vanadium boride V₂B₃ (Cmcm) / r2SCAN (remark: without LO-TO splitting) / maximum zone-center phonon frequency (no LO-TO splitting): 934 cm-1
silver palladium telluride AgPd₂Te₃ (P3̄m1) / r2SCAN / Ag 4d partial density of states at the Fermi level per eV per Ag atom: 0.034 / Pd 4d partial density of states at the Fermi level per eV per Pd atom: 0.081 / Te 5s partial density of states at the Fermi level per eV per Te atom: 0.009 / Te 5p partial density of states at the Fermi level per eV per Te atom: 0.31
Zr-Cu-In compound Zr₂Cu₂In (P4₂/mnm) / r2SCAN / magnitude of e²qQ/h at the In site: 167 MHz / highest In NQR frequency: 27.8 MHz
bismuth scandium sulfide BiScS₃ (R3c) / r2SCAN / Bi c-axis RMS displacement at 298 K: 0.108 angstrom / Bi RMS displacement ⊥ c at 298 K: 0.112 angstrom / Sc c-axis RMS displacement at 298 K: 0.099 angstrom / Sc RMS displacement ⊥ c at 298 K: 0.095 angstrom / S c-axis RMS displacement at 298 K: 0.110 angstrom / S RMS displacement ⊥ c at 298 K: 0.101 angstrom
MgZn5Ga8 (I-4) / r2SCAN / worst-axis ρ0λ: 34.7 ×10⁻¹⁶ Ω m²
InTe (Pm-3m) / r2SCAN+rVV10 / mean Bader charge on indium atoms: 0.65 e / mean Bader charge on tellurium atoms: -0.65 e
La-Rh-Ag-Sn compound LaRhAgSn₂ (P4/nmm) / r2SCAN / reflection dip wavelength λ_dip: 400 nm / dip reflectivity R_dip: 36 %
magnesium mercury sulfide Mg₄HgS₅ (R3m) / r2SCAN + SOC / valence-band spin splitting: 12 meV / VB spin-splitting coefficient α: 0.35 eV Å / spin-orbit-induced spin splitting in the conduction band: 0.00 meV / linear spin-splitting coefficient of the conduction band: 0.08 eV Å